First-principles data

compound; space group; case; functional; remark; magnetic moment per atom [μB/atom]; measured
BaF8Mo2; No. 71; (010) slab, 4.2 Å thick layer; DFT (PBEsol); not the ground state; 0.55; -
Sm4EuNi3C; Cmcm; -; DFT (r2SCAN); "4f moments left out; the magnetic order is undecided"; 0.85; -
AcGe; Cmcm; -; DFT (r2SCAN); -; 0.00; -
I3TlV; No. 15; -; r2SCAN+U+rVV10; -; 0.00; -
MoNO7Se; No. 108; -; r2SCAN+rVV10; the magnetic order is undecided; 0.09; -
Zn2V3O8; C2/m; -; r2SCAN+U; -; 0.00; -
Hf2Mg; No. 194; -; DFT (r2SCAN); -; 0.00; -
BNa3O7PV; No. 11; -; r2SCAN+U; -; 0.15; -
O12RuYb6; No. 148; -; DFT (r2SCAN); -; 0.53; -
Lu2O6Ru; No. 2; -; DFT (r2SCAN); -; 0.00; -
V5CN4; P-6m2; -; DFT (r2SCAN); the magnetic order is undecided; 0.06; -
CeLi3Sb2; No. 164; [11-20]–[1-100] shear strain: +1.2%; hybrid DFT (HSE06); -; 0.17; -
O6SnSr2W; No. 4; -; DFT (r2SCAN); -; 0.00; -
S2Si; No. 129; -; DFT (r2SCAN); -; 0.00; -
AuCo2Sc4; No. 166; -; DFT (r2SCAN); -; 0.00; -
Fe4MnO8Zn; No. 216; -; r2SCAN+U; -; 1.07; Mn0.5Zn0.5Fe2O4 (alloy, spinel, Fd-3m): saturation moment per atom 1 μB
EuGaTeO6; P-31c; -; DFT (r2SCAN); -; 0.67; -
Ca2CoO6Rh; No. 2; -; r2SCAN+U; -; 0.00; -
ordered ZnTe0.5Se0.5; No. 122; -; DFT (r2SCAN); -; 0.00; -
Mn3O13P3; No. 11; -; r2SCAN+U; -; 0.53; -
Co7Fe2Pt3; No. 12; -; hybrid DFT (HSE06); -; 1.85; -
ordered Fe2NiAl0.5Ga0.5; No. 115; (1+1) SL; WC; -; 1.16; -
B4C16N16WZn; No. 164; -; r2SCAN+rVV10; the magnetic order is undecided; 0.05; -
C6LuTa5; No. 12; -; DFT (r2SCAN); -; 0.00; -